crystal	theory	result
Cmcm NbB(010) on P-4m2 InGaAs2(112) [zincblende (110)]	r2SCAN+rVV10	minimum interfacial distance 2.43 Å; interface dipole potential -0.710 eV
F-43m ZnS(110) on I41/a BaAu2O4(112)	r2SCAN+rVV10	minimum interfacial distance 1.64 Å
Pnnm CuSe2(010)/Pnma Rb2ZnCl4(010) junction	r2SCAN+rVV10	minimum interfacial distance 2.51 Å; interface dipole potential 0.199 eV
Im-3m W(110) on P41212 MgAs4(100)	r2SCAN+rVV10	minimum interfacial distance 2.53 Å; interface dipole potential 0.42 eV